YMg10Ag2 [Fmmm], (010) surface, ending in 2 Mg over 2 Mg and 2 Ag and, on the other side, ending in YMg2 over 2 Mg by r2SCAN => mean E$_{surf}$ 0.96 J/m², average tensile surface stress (τ$_{11}$ + τ$_{22}$)/2 0.6 N/m
monoclinic W$_5$Mo$_5$Nb$_2$ [P2/c], 2/2 superlattice by PET-OMat-S (machine-learned potential) => formation enthalpy -0.05 eV atom⁻¹
hexagonal Ga$_2$Mn$_3$Tm$_3$Si [P$\bar{6}$2m] by r2SCAN => V$_{zz}$(Mn) -3.00 ×10²¹ V/m², electric field gradient asymmetry η at the manganese nucleus 0.91, absolute value of the nuclear quadrupole coupling constant of manganese 24.0 MHz, highest ν$_{NQR}$(Mn) 6.44 MHz, V$_{zz}$(Ga) 2.66 ×10²¹ V/m², electric field gradient asymmetry η at the gallium nucleus 0.66
orthorhombic CS$_2$ [Pnma] by MVS => orientationally averaged effective hole mass (harmonic average) 1.644 m₀